{"formula": "C7H4F2Se", "sg": "P21/m", "xc": "HSE06+D3(BJ)", "atomic volume [Å3/atom]": 14}
{"formula": "Ca4AsPO", "sg": "I4mm", "case": "C substitutional on P (CP)", "xc": "r2SCAN with HSE06 band edges", "(+/0) defect level above the top of the valence band [eV]": 0.36, "(+/0) defect level below the bottom of the conduction band [eV]": 1.67, "(0/-) defect level above the top of the valence band [eV]": 0.98, "(0/-) defect level below the bottom of the conduction band [eV]": 1.05}
{"formula": "MgCu3S2Se2", "sg": "R3m", "xc": "MACE-MPA-0 (machine-learned potential)", "bulk modulus K [GPa]": 61}
{"formula": "ordered Sn0.5Si0.5C", "sg": "R3m", "xc": "r2SCAN meta-GGA", "electronic DOS in a window of about ±0.4 eV centered on the Fermi energy [states/eV per atom]": 0.073}
{"formula": "Sb2Ga3As5", "sg": "Imm2", "xc": "evGW0@r2SCAN", "remark": "doubtful: differences from other cells or methods may come from unequal k-meshes, smearings or other settings", "computed electronic band gap [eV]": 1.1}
{"formula": "LaYPt2Si2", "sg": "P-3m1", "xc": "r2SCAN meta-GGA", "atomic volume [Å3/atom]": 21}
{"formula": "2H-tantalum(IV) sulfide", "case": "uniaxial strain ∥ [1-100]: +3%", "xc": "HSE06+D3(BJ)", "lowest optical phonon frequency at Γ (imaginary shown as negative) [cm-1]": 33.82}
{"formula": "Hf2N2S", "sg": "Immm", "xc": "mTASK", "computed electronic band gap [eV]": 3.0}